First-principles data

When Th2H2SeS2 (R-3m, rhombohedral) is calculated with r²SCAN+rVV10, the monolayer electron affinity is 4.43 eV, the out-of-plane distance between a layer's outermost nuclei is 7.27 Å, the monolayer strain on release from the crystal is 0.0 %, the basal spacing of the crystal is 10.24 Å and the minimum interatomic separation between neighbouring layers is 3.78 Å.

When PtSn2Se6 (R-3, rhombohedral) is calculated with HSE06+D3(BJ), the theoretical direct gap Eg,dir is 1.826 eV and the orientationally averaged effective hole mass (harmonic average) is 0.301 m_0.

When Ba8Cr7AsF40 (P1, triclinic) is calculated with r²SCAN+U (remark: the magnetic order is undecided), the total magnetic moment per atom is 0.05 μB per atom.

We ran r²SCAN+U on Ce5Nb2O12 (C2/m, monoclinic) and found that its electric field gradient Vzz at Nb is -7.45 ×10²¹ V/m², its η of the EFG at Nb is 0.25, its Nb quadrupolar coupling magnitude is 57.7 MHz and its Nb NQR frequency ν_NQR (highest line) is 9.56 MHz.

When an Y self-interstitial (Y_i) in yttrium vanadate (YVO4) (Cmcm, orthorhombic) (under the most favorable growth conditions for the defect) is calculated with r²SCAN with HSE06 band edges (remark: further charges may be stable), the formation energy (EF = Eg/2) is -0.69 eV.

When Mn6Co5Ni (Immm, orthorhombic) is calculated with r²SCAN, the N_3d(EF) of Mn in states/(eV·Mn atom) is 0.58, the N_3d(EF) of Co in states/(eV·Co atom) is 0.70 and the N_3d(EF) of Ni in states/(eV·Ni atom) is 0.22.

When I-42m Ag2BaGeS4(001) on P21/c HfO2(11-1) is calculated with r²SCAN+rVV10 with HSE06 band edges, the valence-band offset (Ag2BaGeS4 minus HfO2) is 2.60 eV and the conduction-band offset (Ag2BaGeS4 minus HfO2) is -1.44 eV.

When NbRhZn2 (F-43m, cubic) is calculated with r²SCAN, the average net Bader charge per Nb atom is 1.11 e, the average net Bader charge per Rh atom is -1.18 e and the average net Bader charge per Zn atom is 0.03 e.

When a Nb atom occupying a W lattice site (Nb_W) in ScWN3 (R3c, rhombohedral) (μi fixed by the host's decomposition phases) is calculated with r²SCAN with HSE06 band edges, the formation energy at the VBM for charge state -1 is 2.68 eV.

When K2Cu3CoF12 (P-1, triclinic) is calculated with HSE, the theoretical bandgap energy is 1.31 eV.

When Ge9Sb29Te62 glass is calculated with r²SCAN+rVV10 (remark: a learned potential made the glass), the electronic contribution to the dielectric constant is 18.4 and the ε(0) is 42.5.

We ran r²SCAN on Sr2LaSi (P21/c, monoclinic) and found that its mass density is 3.48 g/cm3, its energy relative to the most stable decomposition products is 21 meV atom⁻¹, its cohesive energy Ec is 3.45 eV atom⁻¹ and its total DOS at the Fermi energy is 0.47 per eV per atom.

When Mg5Pd2ZnIn2 (P4/mbm, tetragonal) is calculated with r²SCAN, the R(450 nm) is 78 %, the R(550 nm) is 80 %, the R(633 nm) is 82 % and the R(650 nm) is 82 %.

When MgZnAl2 (I4/mmm, tetragonal) is calculated with r²SCAN, the Zn quadrupolar coupling magnitude is 1.36 MHz, the Zn NQR frequency ν_NQR (highest line) is 0.409 MHz, the electric field gradient Vzz at Al is 0.52 ×10²¹ V/m², the η of the EFG at Al is 0.00, the Al quadrupolar coupling magnitude is 1.83 MHz and the Al NQR frequency ν_NQR (highest line) is 0.550 MHz.

We ran r²SCAN+rVV10 on Na3HoCl6 (P21/c, monoclinic) and found that its shear elastic modulus is 12.2 GPa, its Young's modulus of elasticity is 31.5 GPa, its Poisson's ratio ν is 0.29, its mass density is 3.07 g/cm3, its bulk modulus (K) is 24.8 GPa and its universal elastic anisotropy (AU) is 0.42.

When BaCo2Ga9 (P6/mmm, hexagonal) is calculated with r²SCAN, the K0 is 86 GPa.

We ran r²SCAN on KZnAs (P63/mmc) and found that its K0 is 36 GPa.

When Zr5Zn4Al (P4/mmm, tetragonal) is calculated with PET-MAD-S 1.6 (machine-learned potential) (remark: without LO-TO splitting), the highest Γ-point phonon frequency is 309 cm-1.

We ran r²SCAN on Y2TiIr3Ge4 (P-4m2, tetragonal) and found that its closest Ir–Ge contact distance is 2.45 Å, its closest Ti–Ge contact distance is 2.59 Å and its closest Y–Ge contact distance is 3.11 Å.

We ran r²SCAN+rVV10 on Cs2(N3)I (P4/mbm) and found that its B/G ratio is 1.86, its longitudinal sound velocity is 2.70 km s⁻¹, its S-wave velocity VS is 1.51 km s⁻¹, its vm is 1.68 km s⁻¹, its θ_Debye is 162 K and its minimum lattice thermal conductivity κ_min is 0.34 W/mK.

When MnPt9Ga2 (P4/mmm, tetragonal) is calculated with r²SCAN, the magnetisation μ0M is 0.30 T and the Fermi-level spin polarization is 19 %.

When Mg4Ag5Zn (P4/mmm, tetragonal) is calculated with r²SCAN, the σ_abs/V for a small spherical nanoparticle in water at λ = 400–700 nm is 14 μm²/μm³ and the σ_abs/V for a small spherical nanoparticle in water at λ = 700–1350 nm is 2.7 μm²/μm³.

We ran r²SCAN with HSE06 band edges on an O self-interstitial (O_i) in γ-tungstia (remark: further charges may be stable) and found that its zero-phonon line for hole capture in charge state 0 is 1.59 eV, its lattice relaxation energy for hole capture by the 0 charge state is 1.18 eV, its average vibrational quantum for hole capture by a center of charge 0 is 38 meV, its S (Huang–Rhys, lower bound) for h⁺ capture at q = 0 is 31.3 and its classical hole capture barrier from the configuration coordinate diagram (initial charge 0) is 0.04 eV.

We ran r²SCAN on GaHSe (P42/mmc, tetragonal) and found that its total magnetic moment per atom is 0.00 μB per atom.

We ran r²SCAN+rVV10 on X2-scandium monosilicate (+0.75% (001) biaxial strain) and found that its theoretical direct gap Eg,dir is 4.973 eV.

We ran HSE06+D3 on Mo3S4Se2 (Cm) (-1.5% biaxial strain in the (001) plane) and found that its longest Mo–neighbour distance in the first coordination sphere is 2.511 Å and its out-of-plane strain normal to (001) is 1.009 %.

When La8NiAl2 (C2/m, monoclinic) is calculated with r²SCAN, the bulk resistivity times mean free path along the axis where the product is largest is 30.7 ×10⁻¹⁶ Ω m².

When La4RhPtAu2 (P2/m, monoclinic) is calculated with r²SCAN, the bandwidth of hyperbolic dispersion is 0.00 eV and the mean interband ε″ (800–2500 nm) is 29.

When PrGaSe2 (Pm, monoclinic) is calculated with mBEEF, the maximum spin magnetic moment on a single atom is 2.072 μB.

We ran r²SCAN+U shifted to the HSE06 gap on perovskite iron titanium trioxide (Pnma, orthorhombic) and found that its theoretical onset energy in excess of the band gap Eg is 0.10 eV, its photon energy hν at the 10 per micron onset of direct absorption is 3.41 eV, its direct absorption coefficient at 589 nm is 1.2 per μm and its photovoltaic efficiency limit of a 0.5 μm film from direct optical transitions is 19.6 %.

We ran r²SCAN on Cu3Zn (Pmmn, orthorhombic) and found that its ε1 at 633 nm is -20 and its imaginary permittivity ε″ at 633 nm is 7.6.

We ran r²SCAN on ScCu3Ga2 (P63/mmc, hexagonal) and found that its ε1 at 633 nm is -7.0 and its imaginary permittivity ε″ at 633 nm is 19.